{"formula": "UCo4Sn", "sg": "F-43m", "xc": "r2SCAN", "states at Fermi level with spin-orbit coupling [per eV per atom]": 1.12}
{"formula": "ZrIrPdZn", "sg": "F-43m", "xc": "r2SCAN", "states at Fermi level with spin-orbit coupling [per eV per atom]": 0.54}
{"formula": "BaAgAuGe2", "sg": "I-4m2", "xc": "r2SCAN", "states at Fermi level with spin-orbit coupling [per eV per atom]": 0.35}
{"formula": "SrAc3Fe4O12", "sg": "Amm2", "xc": "r²SCAN+U", "states at Fermi level with spin-orbit coupling [per eV per atom]": 0.10}
{"formula": "MgAu3Zn2", "sg": "Cmmm", "xc": "r2SCAN", "states at Fermi level with spin-orbit coupling [per eV per atom]": 0.23}
{"formula": "Sc2Pt2Au", "sg": "P4/mbm", "xc": "r2SCAN", "states at Fermi level with spin-orbit coupling [per eV per atom]": 0.65}
{"formula": "Ca2In6Sn", "sg": "P-3m1", "xc": "r2SCAN", "states at Fermi level with spin-orbit coupling [per eV per atom]": 0.39}
{"formula": "SrAu9Zn3", "sg": "C2/m", "xc": "r2SCAN", "states at Fermi level with spin-orbit coupling [per eV per atom]": 0.30}
{"formula": "W6Mo2Cr", "sg": "Fmmm", "xc": "r2SCAN", "states at Fermi level with spin-orbit coupling [per eV per atom]": 0.45}
{"formula": "Sc6ZrSn", "sg": "P4/mmm", "xc": "r2SCAN", "states at Fermi level with spin-orbit coupling [per eV per atom]": 0.88}
{"formula": "Ca2IrPtZn", "sg": "Imm2", "xc": "r2SCAN", "states at Fermi level with spin-orbit coupling [per eV per atom]": 0.30, "cohesive energy with spin-orbit coupling [eV/atom]": 4.13}
{"formula": "Ni2RuIr2", "sg": "Immm", "xc": "r2SCAN", "states at Fermi level with spin-orbit coupling [per eV per atom]": 1.21, "cohesive energy with spin-orbit coupling [eV/atom]": 5.58}